DFT results

Within r2SCAN meta-GGA, a (210)-oriented AuMgSb surface (F4̄3m, no. 216) is found to have a surface formation energy of 0.71 J/m^2.
a (112̄0)-oriented AlCNSi surface (P3m1, no. 156) was studied in r²SCAN+rVV10, where its surface formation energy equals 2.87 J/m^2.
Within r2SCAN meta-GGA, a (1̄11)-oriented Al₂B₂₈Mg surface (P1, no. 1) is found to have a surface formation energy of 2.04 J/m^2.
a (011)-oriented LiO₃Sc₂ surface (Immm, no. 71) was studied in r²SCAN+rVV10, where its surface formation energy equals 1.39 J/m^2.
Within r2SCAN meta-GGA, a (010)-oriented CaO₁₂Pb₂SnTlV₃ surface (P1̄, no. 2) is found to have a surface formation energy of 0.32 J/m^2.
Within r²SCAN+rVV10, a (010)-oriented K₄P₂O₆·4H₂O surface (Cc, no. 9) is found to have a surface formation energy of 0.41 J/m^2.
a (112̄0)-oriented ordered In₀.₂₅Al₀.₇₅N surface (R3m, no. 160) (film 6.4 angstroms in thickness) was studied in HSE06 hybrid DFT, where its surface formation energy equals 1.82 J/m^2.
The (11-1) surface of Ca2AlTaO6 (P21/c) was studied in r2SCAN meta-GGA, where its surface formation energy equals 1.48 J/m^2.
a (001)-oriented Al₂Ca₂MgO₁₂Si₃ surface (P1̄, no. 2) (O-terminated, with O and O beneath) was studied in r2SCAN meta-GGA, where its surface formation energy equals 1.30 J/m^2.
a (101̄)-oriented Bi₂CaMn₂ surface (P2₁/m, no. 11) (Bi-terminated, with Mn beneath) was studied in r2SCAN meta-GGA, where its surface formation energy equals 0.47 J/m^2.
a (010)-oriented Ga₂Ir₃La₃ surface (Cmcm, no. 63) (film 11.8 angstroms in thickness) was studied in PET-OMat-S (machine-learned potential), where its surface formation energy equals 0.69 J/m^2.
Within r²SCAN+SOC, a (110)-oriented Ca₂CuLa surface (P4mm, no. 99) (film 7.6 angstroms in thickness) (remark: doubtful: it includes the strain energy of another functional's geometry) is found to have a surface formation energy of 0.62 J/m^2.